First-principles data

Q: What does r2SCAN+U give for MnPdF6 [P-31c]?
A: The conventional cell volume (16 atoms) is 198.6 Å³.

Q: What does DFT-LDA give for KAuF4 [I4/mcm]?
A: The volume of the conventional unit cell is 365.9 Å³ and the number of formula units Z is 4.